Computed values

When Vac_Ba in orthorhombic barium disilicate (at the chemical potential limit most favorable to the defect) is calculated with r²SCAN with HSE06 band edges, the formation energy in the +2 charge state with the Fermi level at the valence band maximum is 4.56 eV, the formation energy in the -1 charge state with the Fermi level at the valence band maximum is 6.05 eV and the formation energy in the -2 charge state with the Fermi level at the valence band maximum is 8.56 eV. We ran r²SCAN with HSE06 band edges on Nd_Bi in Bi3(TeO6)(BO3) in P6_3 (at the chemical potential limit most favorable to the defect) (remark: further charges may be stable) and found that its formation energy in the 0 charge state with the Fermi level at the valence band maximum is 0.13 eV. When Al_Zn in zinc bromide in I4_1/acd (at the chemical potential limit most favorable to the defect) is calculated with r²SCAN+rVV10 with HSE06 band edges, the formation energy in the +1 charge state with the Fermi level at the valence band maximum is -2.21 eV, the formation energy in the 0 charge state with the Fermi level at the valence band maximum is 1.96 eV and the formation energy in the -1 charge state with the Fermi level at the valence band maximum is 4.99 eV. When Y_Bi in YBi(PO4)2 in I-4m2 (at the chemical potential limit most favorable to the defect) is calculated with r²SCAN with HSE06 band edges (remark: further charges may be stable; Its formation energy is below zero at every Fermi level, so either the crystal takes up this defect in bulk, or a competing phase that would limit it isn't listed), the formation energy in the 0 charge state with the Fermi level at the valence band maximum is -0.16 eV. When Li_Cd in tricadmium silicate in P4/nmm (Wyckoff position 4d (0, 0, 0), growth conditions most favorable for the defect) is calculated with r²SCAN with HSE06 band edges (remark: further charges may be stable), the formation energy in the +1 charge state with the Fermi level at the valence band maximum is 2.24 eV, the formation energy in the 0 charge state with the Fermi level at the valence band maximum is 1.80 eV and the formation energy in the -1 charge state with the Fermi level at the valence band maximum is 2.77 eV. When Mg_i in 3C-silicon carbide in F-43m (at the chemical potential limit most favorable to the defect) is calculated with r²SCAN with HSE06 band edges (remark: further charges may be stable), the formation energy in the +2 charge state with the Fermi level at the valence band maximum is 2.30 eV, the formation energy in the +1 charge state with the Fermi level at the valence band maximum is 4.36 eV and the formation energy in the 0 charge state with the Fermi level at the valence band maximum is 6.55 eV. We ran r²SCAN with HSE06 band edges on Vac_O in ordered Mg0.125Cd0.875O in P3m1 (Wyckoff 1b, x = 1/3, y = 2/3, z = 0.89, at the chemical potential limit most favourable to the defect) (remark: further charges may be stable; Its formation energy is below zero at every Fermi level, so either the crystal takes up this defect in bulk, or a competing phase that would limit it isn't listed) and found that its formation energy in the +2 charge state with the Fermi level at the valence band maximum is -2.22 eV, its formation energy in the +1 charge state with the Fermi level at the valence band maximum is -1.05 eV and its formation energy in the 0 charge state with the Fermi level at the valence band maximum is -0.12 eV. When interstitial H in Y3CuGeS7 in P63 (in the growth that favours it most) is calculated with r²SCAN with HSE06 band edges, the formation energy in the +1 charge state with the Fermi level at the valence band maximum is 0.51 eV and the formation energy in the -1 charge state with the Fermi level at the valence band maximum is 3.55 eV. When S_i in yttrium sulfide in Pnma (at the chemical potential limit most favorable to the defect) is calculated with r²SCAN with HSE06 band edges (remark: further charges may be stable), the formation energy in the +2 charge state with the Fermi level at the valence band maximum is 0.21 eV, the formation energy in the +1 charge state with the Fermi level at the valence band maximum is 1.05 eV and the formation energy in the 0 charge state with the Fermi level at the valence band maximum is 1.72 eV. When Te_Zn in wurtzite zinc telluride in P6_3mc (at the chemical potential limit most favorable to the defect) is calculated with r²SCAN+rVV10 with HSE06 band edges, the formation energy in the +2 charge state with the Fermi level at the valence band maximum is 1.34 eV, the formation energy in the +1 charge state with the Fermi level at the valence band maximum is 1.41 eV, the formation energy in the 0 charge state with the Fermi level at the valence band maximum is 1.87 eV, the formation energy in the -1 charge state with the Fermi level at the valence band maximum is 3.33 eV and the formation energy in the -2 charge state with the Fermi level at the valence band maximum is 4.83 eV. We ran r²SCAN with HSE06 band edges on H_i in ordered Ga0.875Al0.125As in F-43m (at the chemical potential limit most favorable to the defect) and found that its formation energy in the +1 charge state with the Fermi level at the valence band maximum is 1.43 eV, its formation energy in the 0 charge state with the Fermi level at the valence band maximum is 2.80 eV and its formation energy in the -1 charge state with the Fermi level at the valence band maximum is 3.00 eV. We ran r²SCAN with HSE06 band edges on Vac_Al in Fe3Al2Si3 in P-1 (2i site, fractional coordinates 0.41, 0.67, 0.05, growth regime where this defect forms most readily) and found that its formation energy in the 0 charge state with the Fermi level at the valence band maximum is 3.03 eV, its formation energy in the -1 charge state with the Fermi level at the valence band maximum is 3.03 eV, its formation energy in the -2 charge state with the Fermi level at the valence band maximum is 3.05 eV and its formation energy in the -3 charge state with the Fermi level at the valence band maximum is 3.09 eV. When Cu_Ti in Rb2Cu2TiS4 in P4_2/mcm (at the chemical potential limit most favorable to the defect) is calculated with r²SCAN with HSE06 band edges, the formation energy in the -2 charge state with the Fermi level at the valence band maximum is 4.01 eV and the formation energy in the -3 charge state with the Fermi level at the valence band maximum is 6.82 eV. When Sb_Ge in cadmium germanium phosphide chalcopyrite (at the chemical potential limit most favorable to the defect) is calculated with r²SCAN with HSE06 band edges, the formation energy in the +1 charge state with the Fermi level at the valence band maximum is 0.32 eV, the formation energy in the 0 charge state with the Fermi level at the valence band maximum is 1.71 eV and the formation energy in the -1 charge state with the Fermi level at the valence band maximum is 3.23 eV. We ran r²SCAN with HSE06 band edges on S_Te in Cu2CdGeTeS3 in Cm (at the chemical potential limit most favorable to the defect) (remark: Its formation energy is below zero at every Fermi level, so either the crystal takes up this defect in bulk, or a competing phase that would limit it isn't listed) and found that its formation energy in the 0 charge state with the Fermi level at the valence band maximum is -0.15 eV and its formation energy in the -1 charge state with the Fermi level at the valence band maximum is 1.55 eV. When N_P in Ag3Sn2Si3P6 in I-43m (at the chemical potential limit most favorable to the defect) is calculated with r²SCAN with HSE06 band edges, the formation energy in the 0 charge state with the Fermi level at the valence band maximum is 1.88 eV.